[HSE] ilmenite-type zinc metasilicate in No. 148, uniaxial strain ε = +3.6% along [0001]: me* = 0.36 m₀
[HSE06+D3] C2H6Hg in No. 14, at 1 GPa: me* = 0.92 m₀
[r²SCAN+rVV10] Au2O(TeO3)2 in No. 32: me* = 0.86 m₀
[r²SCAN] K4Na2PAs in No. 187: me* = 0.16 m₀
[DFT-LDA] GaBiTa2O8 in No. 8 (remark: doubtful): me* = 3.65 m₀
[r²SCAN+rVV10] Ag2MnGeTe4 in No. 121: me* = 0.18 m₀
[r²SCAN+U] MgCm2VO6 in No. 12: me* = 3.30 m₀
[r²SCAN+rVV10] MgPSeS2 in No. 12: me* = 0.64 m₀
[r²SCAN] SrNpIrO6 in P-31c: me* = 11.00 m₀
[r²SCAN] LiCu3S2 in No. 72: me* = 0.28 m₀
[r²SCAN+rVV10] C4H14Cl2N2Pd in No. 14: me* = 5.40 m₀
[HSE] Na2SnGeI6 in R3 (remark: doubtful): me* = 0.52 m₀